Formula; Symmetry; Functional; Result; measured
Si(SO₄)₂; C2/m; r2SCAN+rVV10; "elastic shear modulus 15.3 GPa; E-modulus 38.9 GPa; Poisson's ratio (μ) 0.27; density ρ 2.82 g/cm³; bulk modulus under hydrostatic loading 16.9 GPa; universal anisotropy 16"; -
Fe₅B₆; Cmmm; r²SCAN; "elastic shear modulus 163 GPa; E-modulus 397 GPa; Poisson's ratio (μ) 0.22; density ρ 6.60 g/cm³; bulk modulus under hydrostatic loading 233 GPa; universal anisotropy 0.13"; -
Cd₄AsP₃; P2₁; r2SCAN+rVV10; "elastic shear modulus 31 GPa; E-modulus 82 GPa"; -
La₄Sb₂AsSe; P2/m; r2SCAN+rVV10; "elastic shear modulus 37.5 GPa; E-modulus 94.3 GPa; Poisson's ratio (μ) 0.26; density ρ 6.24 g/cm³; bulk modulus under hydrostatic loading 64.9 GPa; universal anisotropy 1.4"; -
Ir₂HfSi; Cmcm; r²SCAN; "elastic shear modulus 100 GPa; E-modulus 265 GPa; Poisson's ratio (μ) 0.33; density ρ 16 g/cm³; bulk modulus under hydrostatic loading 253 GPa; universal anisotropy 1.0"; -
ThV₂O₆(SeO₃); Pbcm; r²SCAN; "elastic shear modulus 39.5 GPa; E-modulus 106 GPa; Poisson's ratio (μ) 0.34; density ρ 5.18 g/cm³; bulk modulus under hydrostatic loading 107 GPa; universal anisotropy 1.1"; -
GaAl₇O₁₂; R-3; r²SCAN; "elastic shear modulus 155 GPa; E-modulus 386 GPa; Poisson's ratio (μ) 0.25; density ρ 4.33 g/cm³; bulk modulus under hydrostatic loading 253 GPa; universal anisotropy 0.16"; -
SrAl₁₂O₁₉; P6₃mc; r²SCAN; "elastic shear modulus 126 GPa; E-modulus 314 GPa"; -
Pr₂Zr₂O₇; Fd-3m; r²SCAN; "elastic shear modulus 92.8 GPa; E-modulus 236 GPa; Poisson's ratio (μ) 0.27; density ρ 6.14 g/cm³; bulk modulus under hydrostatic loading 174 GPa; universal anisotropy 0.00"; density = 6270 kg/m³
KCu₃O₄; P4/mmm; r2SCAN+U; "elastic shear modulus 32 GPa; E-modulus 81 GPa"; -
Y₂Pt₄In₃Sn; P-4m2; r²SCAN; "elastic shear modulus 27.8 GPa; E-modulus 77.4 GPa; Poisson's ratio (μ) 0.39; density ρ 11 g/cm³; bulk modulus under hydrostatic loading 118 GPa; universal anisotropy 0.57"; -
PdGeS; Pca2₁; r²SCAN; "elastic shear modulus 63.4 GPa; E-modulus 161 GPa; Poisson's ratio (μ) 0.27; density ρ 6.77 g/cm³; bulk modulus under hydrostatic loading 118 GPa; universal anisotropy 0.38"; -
Y2IrAuGa4; Amm2; r²SCAN; "elastic shear modulus 56.3 GPa; E-modulus 145 GPa; Poisson's ratio (μ) 0.28; density ρ 9.46 g/cm³; bulk modulus under hydrostatic loading 109 GPa; universal anisotropy 0.75"; -
EuAg₂Si₂; I4/mmm; r²SCAN; "elastic shear modulus 50.9 GPa; E-modulus 127 GPa; Poisson's ratio (μ) 0.25; density ρ 7.25 g/cm³; bulk modulus under hydrostatic loading 84.7 GPa; universal anisotropy 0.17"; -
Al₂BiP; I-42d; r2SCAN+rVV10; "elastic shear modulus 37.1 GPa; E-modulus 93.8 GPa; Poisson's ratio (μ) 0.26; density ρ 4.81 g/cm³; bulk modulus under hydrostatic loading 66.3 GPa; universal anisotropy 0.56"; -
ZnInAsSe; Pmn2₁; r2SCAN+rVV10; "elastic shear modulus 28 GPa; E-modulus 74 GPa"; -